We ran HSE06 on monoclinic LiBO2 and found that its net magnetic moment is 0.00 μB/formula unit. When Hf4YN4 (No. 87) is calculated with r2SCAN, the net magnetic moment is 0.00 μB/formula unit. We ran r2SCAN on CdCoRhSc (No. 44) (remark: another spin order may be lower) and found that its net magnetic moment is 0.89 μB/formula unit. When Mn5Ti4Hf (No. 123) is calculated with r2SCAN, the net magnetic moment is 7.18 μB/formula unit.